Computed values

Task: estimate the r2SCAN+rVV10 result for Al4As2S3 [No. 29].
Answer: total magnetic moment per atom 0.00 Bohr magnetons per atom

Q: What does r2SCAN+rVV10 give for the thallium magnesium plutonium chloride TlMgPuCl6 [No. 163]?
A: The total magnetic moment per atom is 0.56 Bohr magnetons per atom.

Task: estimate the r²SCAN result for GdLiP2S6 [No. 2].
Answer: total magnetic moment per atom 0.70 Bohr magnetons per atom

Q: What does r2SCAN+rVV10 give for the thallium uranium telluride Tl4UTe5 [No. 87]?
A: The total magnetic moment per atom is 0.17 Bohr magnetons per atom.

Q: What does r2SCAN+rVV10 give for Ag2PtMoTe6 [P21/m]?
A: The total magnetic moment per atom is 0.00 Bohr magnetons per atom.

Task: estimate the r2SCAN+U result for NaCoPaO4 [Imma].
Answer: total magnetic moment per atom 0.00 Bohr magnetons per atom

Task: estimate the r2SCAN+rVV10 result for La4N3 [R-3m].
Answer: total magnetic moment per atom 0.07 Bohr magnetons per atom

Q: What does r²SCAN give for BaCe2AgS5 [I4/mcm]?
A: The total magnetic moment per atom is 0.11 Bohr magnetons per atom.

Task: estimate the r2SCAN+U+rVV10 result for the sodium manganese indium chloride Na2MnInCl6 [No. 146].
Answer: total magnetic moment per atom 0.40 Bohr magnetons per atom

Task: estimate the r²SCAN result for the niobium chromium carbide NbCrC2 [No. 166].
Answer: total magnetic moment per atom 0.00 Bohr magnetons per atom

Q: What does r²SCAN give for intermetallic VPdAl2 [No. 123]?
A: The total magnetic moment per atom is 0.00 Bohr magnetons per atom.

Task: estimate the r2SCAN+U+rVV10 result for the tin molybdenum oxide SnMo2O6 [No. 31] (remark: the magnetic order is undecided).
Answer: total magnetic moment per atom 0.44 Bohr magnetons per atom